When orthorhombic Ti-Zn-In compound Ti2ZnIn2 [Cmmm] is calculated with DFT-r2SCAN, the unit cell volume is 188.6 Å³ and the number of formula units Z is 2.
When orthorhombic Hf-Ti-In compound Hf3Ti2In [Cmmm] is calculated with DFT-r2SCAN, the volume of the unit cell is 244.4 Å³ and the number of atoms in the cell is 12.
We ran DFT-r2SCAN on tetragonal K-Ir-In compound KIrIn5 [P4/mmm] and found that its volume of the conventional unit cell is 172.9 Å³ and its number of atoms in the cell is 7.
We ran PET-OMAD-S (machine-learned potential) on GeSi7 [P-43m] and found that its cell volume V is 162.6 Å³, its number of formula units Z is 1 and its volume per atom is 20.32 Å³.
We ran DFT-PBEsol on tetragonal Ba2MgS2I2 [I4/mmm] and found that its cell volume is 429.5 Å³, its number of formula units Z is 2 and its volume per atom is 30.68 Å³.
We ran DFT-r2SCAN on tetragonal K2EuNbO4S [P4/nmm] and found that its cell volume V is 355.7 Å³, its number of atoms in the cell is 18 and its volume per atom is 19.76 Å³.
When tetragonal Mg-Y-Pt compound Mg4YPt2 [P4_2/mnm] is calculated with DFT-r2SCAN, the unit cell volume is 280.5 Å³ and the number of formula units Z is 2.
We ran DFT-PBE on 4H-germanium and found that its unit cell volume is 190.8 Å³, its number of atoms in the cell is 8 and its volume per atom is 23.85 Å³.
When orthorhombic silver copper oxide (AgCuO2) [Pmna] is calculated with DFT-PBE, the unit cell volume (Z = 2) is 104.1 Å³.
We ran rev-vdW-DF2 on monoclinic zirconium niobium iodide (ZrNbI6) [C2/m] and found that its unit cell volume (16 atoms) is 568.6 Å³ and its volume per atom is 35.54 Å³.
We ran PET-OMat-S (machine-learned potential) on Cd2Zn2STe3 [Cm] and found that its cell volume is 487.3 Å³, its number of formula units Z is 2 and its volume per atom is 30.45 Å³.
When monoclinic hafnium tantalum oxide (Hf4Ta2O13) [C2] is calculated with DFT-HSE06, the cell volume is 805.6 Å³ and the number of atoms in the cell is 76.
We ran Stillinger-Weber (force field) on Cd3Se2Te [P31m] and found that its volume of the unit cell (Z = 2) is 356.0 Å³ and its volume per atom is 29.67 Å³.
When rhombohedral titanium indium nitride (Ti2In2N) [R-3m] is calculated with DFT-r2SCAN, the unit cell volume (hexagonal axes) is 247.2 Å³, the number of formula units Z is 3 and the volume per atom is 16.48 Å³.
When monoclinic gallium(II) selenide (GaSe) [C2/m] is calculated with HSE06+D3, the cell volume V is 565.7 Å³ and the number of formula units Z is 12.
We ran PET-OMat-S (machine-learned potential) on tetragonal Sc-Ti-Pd compound ScTiPd2 [P4/mmm] and found that its volume of the unit cell is 68.87 Å³, its number of atoms in the cell is 4 and its volume per atom is 17.22 Å³.
When ScRu2In [Fm-3m] is calculated with DFT (LDA), the volume of the unit cell (Z = 4) is 250.2 Å³.
When hexagonal SiCo3Ge2 [P6/mmm] is calculated with DFT-PBEsol, the conventional cell volume is 78.62 Å³ and the number of atoms in the cell is 6.
We ran DFT-PBE on Fe5Co3 [Im-3m] and found that its unit cell volume (16 atoms) is 185.7 Å³.
When orthorhombic Ca-Cd-Ga compound CaCdGa3 [F222] is calculated with vdW-DF3-opt2, the unit cell volume (Z = 4) is 416.8 Å³.
We ran DFT-r2SCAN on orthorhombic cadmium beryllium oxide (Cd2BeO3) [Cmc2_1] and found that its unit-cell volume is 289.2 Å³ and its number of atoms in the cell is 24.
We ran r2SCAN+D4 on hexagonal lutetium(III) hydroxide and found that its cell volume (Z = 2) is 113.5 Å³.
When tetragonal La3O4At [P4/mmm] is calculated with r2SCAN+D3(BJ)-ATM, the conventional cell volume (8 atoms) is 169.8 Å³.
When TaSi3C4 [P3m1] is calculated with DFT-PBE, the unit-cell volume is 182.9 Å³, the number of atoms in the cell is 16 and the volume per atom is 11.43 Å³.